Crystal  Symmetry  Case  Functional  Remark  Enthalpy of dissolution of the solute from its elemental form [eV]
ζ-Fe2N-type ditungsten carbide  -  silicon dissolved at low concentration  r²SCAN  it replaces W; with a chemical potential of 0.0 eV for the replaced atom  2.19
Zr3Te  I-4  dilute Sb solute  r²SCAN  it replaces Te; with a chemical potential of -2.31 eV for the replaced atom  -2.33